Computed values

Within r²SCAN, Li$_{2}$PdGa [F$\bar{4}$3m, no. 216] is found to have a unit-cell volume of 221.0 Å³ and a number of atoms in the cell of 16. anhydrite (CaSO4) [Cmcm] was studied in PET-OMat-S (machine-learned potential), where its cell volume V equals 317.3 Å³, its number of atoms in the cell equals 24 and its volume per atom equals 13.22 Å³.